Computed values

According to DFT-r2SCAN, monoclinic Zr$_{3}$Ni$_{3}$PdAs$_{4}$ in No. 6 (remark: metallic, and in good metals electrons carry most of the heat) has a bulk over shear modulus of 2.27, a longitudinal sound speed of 5.36 km/s, a transverse sound speed of 2.82 km/s, a mean sound speed of 3.15 km/s, a Debye temperature of 367 K and a minimum lattice thermal conductivity of 0.93 W/(m K). According to r2SCAN+U, orthorhombic AgCoPdO$_{4}$ in No. 74 has a bulk over shear modulus of 3.73, a longitudinal sound speed of 5.80 km/s, a transverse sound speed of 2.58 km/s, a mean sound speed of 2.91 km/s, a Debye temperature of 387 K and a minimum lattice thermal conductivity of 1.2 W/(m K). At the DFT-r2SCAN level, rhombohedral VMnCo$_{4}$Si$_{2}$ in No. 166 (remark: metallic, and in good metals electrons carry most of the heat) shows a bulk over shear modulus of 1.92, a longitudinal sound speed of 7.26 km/s, a transverse sound speed of 4.02 km/s, a mean sound speed of 4.48 km/s, a Debye temperature of 599 K and a minimum lattice thermal conductivity of 1.7 W/(m K). At the DFT-r2SCAN level, rutile-type palladium(II) fluoride shows a bulk over shear modulus of 5.20, a longitudinal sound speed of 4.70 km/s, a transverse sound speed of 1.84 km/s, a mean sound speed of 2.08 km/s, a Debye temperature of 257 K and a minimum lattice thermal conductivity of 0.80 W/(m K). According to r2SCAN+rVV10, monoclinic C$_{6}$H$_{14}$Cl$_{2}$MnN$_{2}$O$_{4}$ in No. 4 has a bulk over shear modulus of 2.26, a longitudinal sound speed of 3.91 km/s, a transverse sound speed of 2.06 km/s, a mean sound speed of 2.31 km/s, a Debye temperature of 320 K and a minimum lattice thermal conductivity of 0.97 W/(m K). According to DFT-r2SCAN, tetragonal Ca$_{2}$MgGe$_{2}$ in No. 127 (remark: metallic, and in good metals electrons carry most of the heat) has a bulk over shear modulus of 1.34, a longitudinal sound speed of 5.40 km/s, a transverse sound speed of 3.30 km/s, a mean sound speed of 3.65 km/s, a Debye temperature of 376 K and a minimum lattice thermal conductivity of 0.80 W/(m K). At the DFT-r2SCAN level, cubic Y$_{4}$Si$_{3}$ in No. 220 (remark: metallic, and in good metals electrons carry most of the heat) shows a bulk over shear modulus of 1.54, a longitudinal sound speed of 5.63 km/s, a transverse sound speed of 3.32 km/s, a mean sound speed of 3.68 km/s, a Debye temperature of 378 K and a minimum lattice thermal conductivity of 0.81 W/(m K). At the DFT-r2SCAN level, cubic CaCu$_{6}$O$_{8}$ in No. 225 (remark: metallic, and in good metals electrons carry most of the heat) shows a bulk over shear modulus of 3.10, a longitudinal sound speed of 6.50 km/s, a transverse sound speed of 3.09 km/s, a mean sound speed of 3.48 km/s, a Debye temperature of 442 K and a minimum lattice thermal conductivity of 1.3 W/(m K). At the DFT-r2SCAN level, monoclinic Y$_{2}$W$_{2}$O$_{9}$ in No. 14 shows a bulk over shear modulus of 2.31, a longitudinal sound speed of 5.47 km/s, a transverse sound speed of 2.86 km/s, a mean sound speed of 3.20 km/s, a Debye temperature of 415 K and a minimum lattice thermal conductivity of 1.2 W/(m K). At the DFT-r2SCAN level, hexagonal MgZr$_{4}$InN$_{2}$ in No. 187 (remark: metallic, and in good metals electrons carry most of the heat) shows a bulk over shear modulus of 1.62, a longitudinal sound speed of 5.93 km/s, a transverse sound speed of 3.45 km/s, a mean sound speed of 3.83 km/s, a Debye temperature of 437 K and a minimum lattice thermal conductivity of 1.0 W/(m K). At the r2SCAN+rVV10 level, rhombohedral ZrSnO$_{3}$ in No. 148 shows a bulk over shear modulus of 1.67, a longitudinal sound speed of 3.82 km/s, a transverse sound speed of 2.20 km/s, a mean sound speed of 2.44 km/s, a Debye temperature of 282 K and a minimum lattice thermal conductivity of 0.69 W/(m K). At the DFT-r2SCAN level, hexagonal Hf$_{6}$PtSn$_{2}$ in No. 189 (remark: metallic, and in good metals electrons carry most of the heat) shows a bulk over shear modulus of 2.08, a longitudinal sound speed of 4.09 km/s, a transverse sound speed of 2.21 km/s, a mean sound speed of 2.47 km/s, a Debye temperature of 265 K and a minimum lattice thermal conductivity of 0.62 W/(m K). According to DFT-r2SCAN, CaIrZnSn in Amm2 (remark: metallic, and in good metals electrons carry most of the heat) has a bulk over shear modulus of 2.22, a longitudinal sound speed of 3.61 km/s, a transverse sound speed of 1.91 km/s, a mean sound speed of 2.14 km/s, a Debye temperature of 232 K and a minimum lattice thermal conductivity of 0.55 W/(m K). At the DFT-r2SCAN level, Y4Pd2Ga5 in P2/m (remark: metallic, and in good metals electrons carry most of the heat) shows a bulk over shear modulus of 2.27, a longitudinal sound speed of 4.36 km/s, a transverse sound speed of 2.30 km/s, a mean sound speed of 2.57 km/s, a Debye temperature of 276 K and a minimum lattice thermal conductivity of 0.65 W/(m K). At the DFT-r2SCAN level, monoclinic Ca$_{2}$LaRuC$_{4}$ in No. 12 (remark: metallic, and in good metals electrons carry most of the heat) shows a bulk over shear modulus of 3.14, a longitudinal sound speed of 4.92 km/s, a transverse sound speed of 2.33 km/s, a mean sound speed of 2.62 km/s, a Debye temperature of 304 K and a minimum lattice thermal conductivity of 0.81 W/(m K). According to r2SCAN+U, MnTiGeO6 in P4_2nm, tetragonal has a bulk over shear modulus of 1.85, a longitudinal sound speed of 8.97 km/s, a transverse sound speed of 5.03 km/s, a mean sound speed of 5.60 km/s, a Debye temperature of 781 K and a minimum lattice thermal conductivity of 2.3 W/(m K).